When Zr8FeGa2 in C2/m is calculated with r2SCAN, the resistivity times mean free path along worst axis is 31.0 ×10⁻¹⁶ Ω m² and the spin polarisation of current is -3 %.

We ran r2SCAN on Th2CP in R-3m and found that its resistivity times mean free path along worst axis is 18.8 ×10⁻¹⁶ Ω m².

When Ti3InN in Cmmm is calculated with r2SCAN, the resistivity times mean free path along worst axis is 31.6 ×10⁻¹⁶ Ω m² and the spin polarisation of current is 3 %.

When CoInAs in Pmn21 is calculated with r2SCAN, the resistivity times mean free path along worst axis is 55.0 ×10⁻¹⁶ Ω m².

When Ca3Si2N2 in P21/m is calculated with r2SCAN, the resistivity times mean free path along worst axis is 796 ×10⁻¹⁶ Ω m².

When Sc4SeS3 in P63/mmc is calculated with r2SCAN, the resistivity times mean free path along worst axis is 35.2 ×10⁻¹⁶ Ω m².

When AuZnIn2 in Amm2 is calculated with r2SCAN, the resistivity times mean free path along worst axis is 12.0 ×10⁻¹⁶ Ω m².

When Sr3Au2Zn4 in C2/m is calculated with r2SCAN, the resistivity times mean free path along worst axis is 18.9 ×10⁻¹⁶ Ω m².